First-principles data

Crystal  System  Theory  Lattice volume expansion due to a single bromine interstitial [Å³]  Difference in total cell magnetic moment (with minus without one interstitial Br atom) [μB]
pyrochlore gadolinium ruthenate  Br interstitial  r²SCAN  22.9  1